DFT results

Within r2SCAN+rVV10 with HSE06 band edges, Fm-3m Na2O(110) on Fm-3m SrS(100) is found to have a VBM of Na2O relative to SrS of -0.657 eV and a CBM of Na2O relative to SrS of -0.481 eV.